Task: estimate the r2SCAN result for intermetallic HfZrPt₄Zn₂ [P4/mmm, #123].
Answer: imaginary part of the dielectric constant due to interband transitions at 0.5 eV 54, imaginary part of the dielectric constant due to interband transitions at 0.75 eV 40, imaginary part of the dielectric constant due to interband transitions at 1 eV 38, imaginary part of the dielectric constant due to interband transitions at 1.25 eV 31, imaginary part of the dielectric constant due to interband transitions at 1.5 eV 26 and imaginary part of the dielectric constant due to interband transitions at 2 eV 26

Task: estimate the r2SCAN result for the (116) surface of TaGa2 [I41/amd].
Answer: specific surface energy 1.11 J m⁻²

Q: What does r2SCAN give for LaPdGeP [P4/nmm, #129]?
A: The N_5d(EF) of La in states/(eV·La atom) is 0.43, the N_4f(EF) of La in states/(eV·La atom) is 0.087, the N_4d(EF) of Pd in states/(eV·Pd atom) is 0.40, the N_4s(EF) of Ge in states/(eV·Ge atom) is 0.061, the N_4p(EF) of Ge in states/(eV·Ge atom) is 0.43 and the N_3p(EF) of P in states/(eV·P atom) is 0.21.

Task: estimate the rVV10 result for Ti₂Br₅Cl [Amm2, #38].
Answer: lowest zone-center optical phonon frequency (negative if imaginary) 50.22 cm^-1

Q: What does r2SCAN give for yttrium hafnium nitride (YHf₂N₄) [I4̄2d, #122]?
A: The atomic volume is 11.6 Å³ per atom.

Q: What does r2SCAN give for intermetallic Sr₅Ca [Cmmm, #65]?
A: The crystal binding energy relative to isolated atoms is 1.83 eV per atom and the density is 2.44 g/cc.

Q: What does r2SCAN+rVV10 with HSE06 band edges give for orthorhombic TlF(100) deposited on cubic Cu₃NbS₄(110)?
A: The ΔEv (film relative to the substrate) is -1.38 eV and the ΔEc (film relative to the substrate) is -0.462 eV.

Task: estimate the r2SCAN with HSE06 band edges result for a Cl atom occupying an O lattice site in monoclinic HfMo₂O₈ [C2/c, #15] (site 8f at 0.13 0.46 0.66, in the growth that favours it most) (remark: further charges may be stable).
Answer: defect formation energy with EF halfway between the VBM and CBM 0.65 eV